Hf1 N6 Ti5 in #2 / r²SCAN / conventional cell volume: 118.8 Å³ / number of formula units Z: 1 / volume per atom: 9.898 Å³
In2 Nb3 Zn1 in #123 / GGA-PBEsol / conventional cell volume: 106.5 Å³ / number of formula units Z: 1